DFT-r2SCAN predicts that monoclinic ReSrO3 (C2/m, no. 12) has a unit cell volume of 306.2 Å³ and a number of formula units Z of 4.
DFT-r2SCAN predicts that rhombohedral BiYSr2O6 (R-3, no. 148) has a unit cell volume (hexagonal axes) of 448.5 Å³ and a number of formula units Z of 3.